Simulation summary

NaAuS2O8 in #14
functional: r²SCAN
unit cell volume (24 atoms): 328.6 Å³

HfLi8O6 in #148
functional: r²SCAN
unit cell volume (hexagonal axes, 45 atoms): 394.2 Å³

AgPd2La3 in #167
functional: SevenNet-0 (machine-learned potential)
unit cell volume (hexagonal axes): 1051 Å³
number of atoms in the cell: 36

In3AlAs2P2 in P3m1
functional: r²SCAN
unit cell volume: 205.3 Å³
number of formula units Z: 1

Ta2WGe2 in P4/mbm
functional: PET-OMAD-S (machine-learned potential)
unit cell volume: 158.0 Å³
number of formula units Z: 2
volume per atom: 15.80 Å³

RuMn2Eu2Ge5 in #72
functional: PBE+U
unit cell volume: 758.4 Å³
number of formula units Z: 4

AuCaSrSb in #216
functional: HSE
unit cell volume: 461.2 Å³
number of formula units Z: 4

cubic perovskite CsCaCl3 in Pm-3m
functional: SCAN
unit cell volume: 157.1 Å³
number of formula units Z: 1